Formula, Space group, Case, Method, Mean bond length at the Te site for 6-fold coordination [Å], Mean bond length at the Se site for 6-fold coordination [Å]
PbSnTeSe, #7, 2/2 SL, hybrid DFT (HSE06), 3.268, 3.162